Simulation summary

At the r²SCAN level, ZnCd7S2Se4Te2 [Imm2] shows a cell volume V (32 atoms) of 917.3 Å³ and a volume per atom of 28.67 Å³.
According to r²SCAN, B2 CoGa has a cell volume V (Z = 1) of 23.00 Å³.
At the PET-OMAD-S (machine-learned potential) level, lead tin titanium oxide (Pb2SnTiO6) [P2_1/c] shows a cell volume V of 254.3 Å³, a number of formula units Z of 2 and a volume per atom of 12.71 Å³.
At the SCAN level, neodymium telluride (Nd3Te4) [I-43d] shows a cell volume V (28 atoms) of 863.8 Å³.
According to r²SCAN, protactinium uranium sulfide (PaUS4) [I4_1/amd] has a cell volume V of 557.3 Å³ and a number of formula units Z of 4.
At the PET-MAD-S 1.6 (machine-learned potential) level, AuBi2S3F [P2_1/m] shows a cell volume V of 317.4 Å³, a number of atoms in the cell of 14 and a volume per atom of 22.67 Å³.
At the r²SCAN+U level, promethium iron oxide (Pm3FeO6) [Cmc2_1] shows a cell volume V (Z = 4) of 586.0 Å³.
According to GFN1-xTB (tight binding), Co3Ni2Si10 [R-3m] has a cell volume V (hexagonal axes, 45 atoms) of 633.0 Å³ and a volume per atom of 14.07 Å³.
At the r²SCAN level, VWSi4 [C2/m] shows a cell volume V (Z = 2) of 156.0 Å³.
According to r²SCAN, InAlPSb [R3m] has a cell volume V (hexagonal axes) of 329.8 Å³ and a number of formula units Z of 3.
According to r²SCAN, periclase (MgO) has a cell volume V of 73.82 Å³ and a number of atoms in the cell of 8.
At the GGA-PBEsol level, the Cu-Mg compound CuMg5 [P4/mmm] shows a cell volume V of 119.9 Å³, a number of formula units Z of 1 and a volume per atom of 19.99 Å³.
According to PBE+D3(BJ), AgAlNCl [R3m] has a cell volume V (hexagonal axes) of 232.4 Å³ and a number of formula units Z of 3.
According to PET-OMAD-S (machine-learned potential), tin silicide (SnSi3) [P-4m2] has a cell volume V of 92.77 Å³, a number of formula units Z of 1 and a volume per atom of 23.19 Å³.
According to r²SCAN+rVV10, the Pt-Co-Ni compound PtCo4Ni3 [P3m1] has a cell volume V of 90.81 Å³ and a number of formula units Z of 1.
According to SevenNet-l3i5 (machine-learned potential), Zn4SiS6 [Cc] has a cell volume V (Z = 4) of 891.9 Å³.
According to r²SCAN, calcium lead telluride (CaPb2Te3) [Immm] has a cell volume V (12 atoms) of 411.1 Å³.
At the GGA-PBEsol level, Zn3HgS4 [Pmm2] shows a cell volume V of 165.1 Å³, a number of formula units Z of 1 and a volume per atom of 20.63 Å³.
According to r²SCAN, Ca5MgSe6 [P-62m] has a cell volume V of 368.9 Å³ and a number of formula units Z of 1.
At the r²SCAN+rVV10 level, BaBiP [Cmcm] shows a cell volume V (12 atoms) of 382.3 Å³.
At the LDA level, zirconium telluride (ZrTe2) [Cmc2_1] shows a cell volume V (Z = 4) of 350.6 Å³.
At the HSE level, vanadium oxide (V4O5) [I4/m] shows a cell volume V of 179.6 Å³ and a number of formula units Z of 2.
At the r²SCAN level, SrCa(TeO3)2 [P2_1/c] shows a cell volume V of 323.8 Å³ and a number of formula units Z of 2.
At the PBE+U level, rubidium manganese fluoride (Rb3Mn2F9) [P6_3/mmc] shows a cell volume V (Z = 2) of 494.2 Å³.